{"formula": "IrCu7", "sg": "P-6m2", "xc": "SevenNet-0 (machine-learned potential)", "unit cell volume (Z = 1) [Å³]": 108.1}
{"formula": "Au7ZnIn2Sb2", "sg": "I4/mmm", "xc": "r2SCAN", "unit cell volume [Å³]": 530.9, "number of atoms in the cell": 24}
{"formula": "LaPdIrO6", "sg": "P-31c, No. 163", "xc": "r2SCAN", "unit cell volume [Å³]": 243.5, "number of atoms in the cell": 18}
{"formula": "AlB2-type ScB2", "xc": "PBEsol", "unit cell volume (Z = 1) [Å³]": 29.56}
{"formula": "ZnSe", "sg": "P63mc, No. 186", "xc": "r2SCAN", "unit cell volume (Z = 10) [Å³]": 455.1}
{"formula": "SrCu2F6", "sg": "P-31m, No. 162", "xc": "r²SCAN0", "unit cell volume [Å³]": 125.1, "number of formula units Z": 1}
{"formula": "Cu2MoTe5", "sg": "P2", "xc": "r²SCAN+rVV10", "unit cell volume (Z = 8) [Å³]": 1759}
{"formula": "Li5Mn3F12", "sg": "P1, No. 1", "xc": "r²SCAN+U", "unit cell volume (20 atoms) [Å³]": 213.2, "volume per atom [Å³]": 10.66}